Calculated properties

DFT-r2SCAN predicts that HoPtAl (Pnma, orthorhombic) has a 5d-projected electron count per Ho site in the occupied bands of 2.1, an occupied Ho 5d band centre relative to E_F of -2.95 eV, a 5d-projected electron count per Pt site in the occupied bands of 9.0, an occupied Pt 5d band centre relative to E_F of -4.07 eV, a 3p-projected electron count per Al site in the occupied bands of 2.3 and an occupied Al 3p band centre relative to E_F of -3.23 eV.

r²SCAN+U predicts that K2AgFeF6 (Fm-3m, cubic) has a 3p-projected electron count per K site in the occupied bands of 6.0, an occupied K 3p band center relative to the valence band maximum of -12.94 eV, a 4d-projected electron count per Ag site in the occupied bands of 9.9, an occupied Ag 4d band center relative to the valence band maximum of -1.18 eV, a 3d-projected electron count per Fe site in the occupied bands of 5.5 and an occupied Fe 3d band center relative to the valence band maximum of -6.89 eV.

DFT-r2SCAN gives YSc3O (P21/c, monoclinic) a 4d-projected electron count per Y site in the occupied bands of 2.3, an occupied Y 4d band centre relative to E_F of -1.00 eV, a 3d-projected electron count per Sc site in the occupied bands of 1.7, an occupied Sc 3d band centre relative to E_F of -1.25 eV, a 2p-projected electron count per O site in the occupied bands of 5.0 and an occupied O 2p band centre relative to E_F of -6.20 eV.

DFT-r2SCAN gives In2Nb3Cl9 (C2/m, monoclinic) a 5s-projected electron count per In site in the occupied bands of 1.9, an occupied In 5s band center relative to the valence band maximum of -3.18 eV, a 5p-projected electron count per In site in the occupied bands of 0.7, a 4d-projected electron count per Nb site in the occupied bands of 3.8, an occupied Nb 4d band center relative to the valence band maximum of -3.18 eV and a 3p-projected electron count per Cl site in the occupied bands of 5.3.